Calculated properties

Ge2SiAs3 (C2/m) by r2SCAN+rVV10 => a-axis hole mass mh,a 0.21 m_0, mh* (∥ b) 0.65 m_0, effective hole mass along the ab-plane normal 3.9 m_0
RbNaSc2Cl8 (R-3) by r2SCAN+rVV10 => electron DOS effective mass 21 m_0, effective DOS Nc (T = 300 K) 2.4e+21 per cm³, energy difference between the first and second conduction bands 0.00 eV, effective mass of holes 6.7 m_0, effective hole mass for density of states calculations 15 m_0, valence band effective density of states Nv at 300 K 1.5e+21 per cm³
Sc2Fe2CoRu (C2/m) by r2SCAN => maximum local magnetic moment 2.79 Bohr magnetons, magnetic polarization J 0.81 T, absolute spin polarisation at the Fermi level 22 %, ferromagnetic stabilization energy relative to the lowest competing magnetic order 108 meV per magnetic atom
Ge0.33Te0.16Se0.51 glass by r2SCAN+rVV10 (remark: a learned potential made the glass) => density 4.53 g/cm^3
hexagonal Rb3Sb (P63/mmc), electrons by r2SCAN + SOC (remark: The undoped crystal's own electrons and holes change the coefficient by 10 μV/K or more up to 10¹⁸ per cm³ at 600 K and up to 10¹⁹ at 900 K, and the second set's often at heavier doping and lower temperature too. Those values hang on the gap, and on giving electrons and holes the same relaxation time. r2SCAN usually makes a gap too narrow. HSE06 gives these bands a gap of 0.59 eV) => max. power factor/τ (T = 300 K) 1.6 ×10¹⁰ W/(m K² s), max. power factor/τ (T = 600 K) 4.4 ×10¹⁰ W/(m K² s), max. power factor/τ (T = 900 K) 8.2 ×10¹⁰ W/(m K² s)
Pca21 ZrO2(110) on Fm-3m HfO2(110) by r2SCAN+rVV10 with HSE06 band edges => valence band offset ΔEv (positive if lower in HfO2) -0.47 eV, conduction band offset ΔEc (positive if lower in HfO2) -0.40 eV
NaRaIrH6 (F-43m) by r2SCAN => formation energy from the elements -0.58 eV per atom
CaYIn6 (P4/mmm) by r2SCAN => colour parameter L* 91, a* (CIELAB colour) 0.00, yellowness (b*) 3, C* value in CIELAB color space 3
Ho2SiO4S (Pbcm), evaluated at temperature T = 300 K by r2SCAN => cubic force at classical thermal amplitudes (% of harmonic) 14, % of heat-carrying phonon scattering from 4ph processes 4, percentage of lattice thermal conductivity from wave-like tunnelling 9
La2GeMoO8 (I-4), +0.8% biaxial strain in the (001) plane by PBEsol => atomic volume 13.5 A^3/atom
BiSb (P2/m) by r2SCAN+rVV10 => Bi 6s contribution to N(EF) in states per eV per Bi atom 0.012, Bi 6p contribution to N(EF) in states per eV per Bi atom 0.071, Sb 5s contribution to N(EF) in states per eV per Sb atom 0.012, Sb 5p contribution to N(EF) in states per eV per Sb atom 0.057
Ge0.09Sb0.17Te0.1Se0.64 glass by r2SCAN+rVV10 (remark: a learned potential made the glass) => constant-volume specific heat (harmonic approximation, 500 K) 0.271 kJ/(kg K), constant-volume specific heat (harmonic approximation, 600 K) 0.273 kJ/(kg K)
WMo2SnS8 (Pm), two-dimensional crystal, 2 layers thick by r2SCAN+D3(BJ) => cleaving energy 0.41 J/m^2
Ti6FeZn (I4/mmm) by r2SCAN => volume scaling exponent of the magnetic moment 6.06, bulk modulus B 103 GPa
NaMnScF6 (P42nm) by r2SCAN+U => net magnetization 0.56 μB/atom
WMo (P21/m) by PBEsol => electronic density of states near the Fermi level (within about 0.4 eV) 0.571 states/eV per atom